DFT results

When RbTa7Mo2N10 in P6_3/mmc, no. 194 is calculated with r2SCAN+rVV10, the energy of formation is -1.15 eV/atom.

We ran PBEsol on RuBe2Al4 in Cmmm and found that its energy of formation is -0.26 eV/atom.

When AgGa2Si2AsP4 in P1, no. 1 is calculated with r2SCAN, the energy of formation is -0.27 eV/atom.

When Ga3TiO6 in C2/m, no. 12 is calculated with r2SCAN+U+rVV10, the energy of formation is -2.42 eV/atom.

When YZrZnCd in I4/mmm is calculated with PBEsol, the energy of formation is -0.23 eV/atom.

When Zr4ON in C2/c is calculated with r2SCAN, the energy of formation is -1.56 eV/atom.

We ran PBEsol on Ni6Au3ZnCu2 in C2/m, no. 12 and found that its energy of formation is 0.01 eV/atom.

When thiospinel MgCr2S4 is calculated with r2SCAN, the energy of formation is -1.25 eV/atom.

When HfTiRh6 in P4/mmm, no. 123 is calculated with r2SCAN, the energy of formation is -0.72 eV/atom.

We ran r2SCAN on Tm4Zn5Ge6 in Cmc2_1, no. 36 and found that its energy of formation is -0.61 eV/atom.

When Rb3AsCl6 in P2_1/c, no. 14 is calculated with r2SCAN+rVV10, the energy of formation is -1.73 eV/atom.

We ran r2SCAN on CuAu2O4 in Cmmm, no. 65 and found that its energy of formation is -0.27 eV/atom.

We ran r2SCAN+rVV10 on La4Bi4O3S8F in I-42m, no. 121 and found that its energy of formation is -2.05 eV/atom.

We ran r2SCAN+rVV10 on Ba2HfZrS6 in Fm-3m, no. 225 and found that its energy of formation is -2.13 eV/atom.

We ran r2SCAN on Ti4C3S in P6_3/mmc, no. 194 and found that its energy of formation is -1.19 eV/atom.

We ran r2SCAN on RbScZnBr3Cl3 in P1, no. 1 and found that its energy of formation is -1.92 eV/atom.

We ran r2SCAN on YIn7 in Fm-3m, no. 225 and found that its energy of formation is -0.22 eV/atom.

When Sc2GeSe5 in P1, no. 1 is calculated with r2SCAN+rVV10, the energy of formation is -1.32 eV/atom.

We ran PET-OMat-S (machine-learned potential) on SrCaIr2Fe2Ge4 in C222, no. 21 and found that its energy of formation is -0.46 eV/atom.

When Hf2Ni2Rh4B in I4/mmm, no. 139 is calculated with r2SCAN, the energy of formation is -0.82 eV/atom.

We ran r2SCAN on V12IrGa3 in Pmmm, no. 47 and found that its energy of formation is -0.32 eV/atom.

When Co2NiAl2 in R3m, no. 160 is calculated with r2SCAN, the energy of formation is -0.34 eV/atom.

We ran r2SCAN on TbTi2Ga4 in I4/mmm, no. 139 and found that its energy of formation is -0.61 eV/atom.

We ran PBEsol on PtGaAl in F-43m, no. 216 and found that its energy of formation is -0.73 eV/atom.